According to PBE, SrFeNS₂ in #123 (remark: another spin order may be lower) has a magnetic moment per formula unit of 1.55 μB. At the r²SCAN+rVV10 level, Na₃PSe₃S in #160 shows a magnetic moment per formula unit of 0.00 μB. According to r2SCAN, MAX-phase Mo₂GaC has a magnetic moment per formula unit of 0.00 μB. According to r2SCAN, BaRh4Sb12 in Im-3 has a magnetic moment per formula unit of 0.00 μB. At the r2SCAN level, NiCo₅ in #10 (remark: another spin order may be lower) shows a magnetic moment per formula unit of 9.85 μB. According to r2SCAN, CrZr2VN4 in R-3m has a magnetic moment per formula unit of 0.00 μB. According to PBE, disilver telluride in #63 has a magnetic moment per formula unit of 0.00 μB. At the r2SCAN level, tribasic barium phosphate in #166 shows a magnetic moment per formula unit of 0.00 μB. At the r2SCAN level, Pb4OSe3 in Pmmn shows a magnetic moment per formula unit of 0.00 μB. According to r²SCAN+U, Ac2MnCrO6 in Cmmm has a magnetic moment per formula unit of 0.00 μB. According to r2SCAN, LaYTeO₆ in #150 has a magnetic moment per formula unit of 0.00 μB. At the PBE level, LaCrPb in #194 (remark: another spin order may be lower) shows a magnetic moment per formula unit of 4.12 μB.